We ran WC on Fe3N2 [I4/mmm, no. 139] (+0.75% [100] uniaxial strain) (remark: not the ground state) and found that its density of states within about 0.4 eV of the Fermi energy is 1.175 states/eV per atom and its largest on-site spin moment is 2.417 Bohr magnetons.

When CuTeSCl [P2_1/c, no. 14] is calculated with r²SCAN+rVV10, the average net Bader charge per Cu atom is 0.53 e, the average net Bader charge per Te atom is 0.67 e, the average net Bader charge per S atom is -0.56 e and the average net Bader charge per Cl atom is -0.64 e.